Calculated properties

HSE gives Ca₄PBr₅ (C2/m, no. 12) a theoretical lowest direct bandgap of 2.91 eV and a theoretical band-gap energy (incl. SOC) of 2.88 eV.
HSE gives LaYTe₃ (Cmcm, no. 63) a theoretical lowest direct bandgap of 1.08 eV and a theoretical band-gap energy (incl. SOC) of 0.42 eV.
r²SCAN gives Y₂CuO₄ (I4/mmm, no. 139) a theoretical lowest direct bandgap of 1.09 eV.
HSE gives C₂H₂BClF₃N (P1̄, no. 2) a theoretical lowest direct bandgap of 6.26 eV and a theoretical band-gap energy (incl. SOC) of 6.26 eV.
r²SCAN gives EuAgMo₂O₈ (I4̄, no. 82) a theoretical lowest direct bandgap of 0.13 eV.
r²SCAN predicts that maghrebite (MgAl₂(AsO₄)₂(OH)₂·8H₂O) has a theoretical lowest direct bandgap of 5.13 eV.
HSE predicts that Ni₃Cr₁₀O₁₈ (P3̄, no. 147) has a theoretical lowest direct bandgap of 3.97 eV.
HSE gives BaBe₂CdH₈ (P3̄m1, no. 164) a theoretical lowest direct bandgap of 4.60 eV and a theoretical band-gap energy (incl. SOC) of 4.57 eV.